Calculations on Y6N5 [C2/m] with linear response in r2SCAN yield an electron-phonon coupling λ of 0.23. Calculations on NiAs-type palladium antimonide with linear response in r2SCAN yield an electron-phonon coupling λ of 0.54. Calculations on CaSn3 [Pm-3m] with linear response in PBEsol yield an electron-phonon coupling λ of 0.39. Calculations on NiZnAl4 [P4/mmm, No. 123] (spin-orbit: if heavy) with linear response in r2SCAN yield an electron-phonon coupling λ of 0.28.